DFT results

crystal  symmetry  case  functional  result
ordered Ga₀.₅In₀.₅F₂  C2/c  -  PET-MAD-S 1.6 (machine-learned potential)  lowest zone-center optical phonon frequency (negative if imaginary) 13.32 cm-1
NiPdAl2  P4/mmm  -  r²SCAN  lightness (L*) 61; CIELAB a* 13; b* (CIELAB color) -17; chroma C* 21
Sr2OTe  Cmcm  -  r2SCAN+rVV10  band gap pressure coefficient 48.5 meV/GPa; calculated ∂E_g/∂(ln V) -2.16 eV; calculated V(∂E_g^dir/∂V) -2.16 eV; bulk modulus (K) 44.6 GPa
InGa4I5  Immm  -  r2SCAN+rVV10  electron effective mass along c 0.29 m_e; electron effective mass along b 0.31 m_e; electron effective mass along a 0.32 m_e
C6H14N2Te10  P-1  -  optB86b-vdW  electron band mass 0.51 m_e
CoNiAl₂  P4/mmm  lattice parameters set to CoNiZn₂ values  r²SCAN  lowest zone-center optical phonon frequency (negative if imaginary) 156.1 cm-1
ScTiNi₂Pt₄  I4/mmm  -  r²SCAN  E_f -0.89 eV/atom
Ge₂VSe₄  R3̄m  -  r2SCAN+rVV10  DOS(E_F) 0.31 per eV per atom
CaMn₃O(PO₄)₃  P2₁/m  -  r2SCAN+U  elastic modulus c46 2.8 GPa
TiAu4Al  Cmmm  -  r²SCAN  mean ε2 over 800–2500 nm (interband only, no Drude term) 24
CsRbSnTeS₂  C2/m  calculated at 300 K  r2SCAN+rVV10  a-axis lattice thermal conductivity of a single 100 nm grain 0.41 W/(m K); κ_L along b in a single 100 nm grain 0.59 W/(m K); κ_L ∥ c (within one 100 nm grain) 0.37 W/(m K)
RbCeScCl₆  C2/c  -  r2SCAN+U  magnitude of the Sc quadrupole coupling constant 17.9 MHz; highest-frequency Sc NQR line 3.83 MHz